Computed values

MoNb₂W in F4̄3m
functional: MS-PBEl
volume of the conventional unit cell: 265.0 Å³
number of formula units Z: 4

BaBiHMg in P4/nmm
functional: DFT (r2SCAN)
volume of the conventional unit cell (Z = 2): 212.9 Å³

LaAuO3 in Pm-3m
functional: SevenNet-l3i5 (machine-learned potential)
unit cell volume: 71.76 Å³
number of atoms in the cell: 5

As₂HfSn₂Zr in I4̄m2
functional: SevenNet-l3i5 (machine-learned potential)
volume of the unit cell: 1011 Å³
number of atoms in the cell: 48

Ba3CuZn3 in Imm2
functional: r²SCAN+rVV10
unit cell volume (14 atoms): 434.0 Å³

YHfZn2 in P4/mmm
functional: DFT (r2SCAN)
unit cell volume (Z = 1): 79.55 Å³

ScAg5As in P4/mmm
functional: r²SCAN+SOC
volume of the unit cell: 134.8 Å³
number of atoms in the cell: 7

LuNbN2F2 in P-4m2
functional: PET-MAD-S 1.6 (machine-learned potential)
unit cell volume: 71.31 Å³
number of formula units Z: 1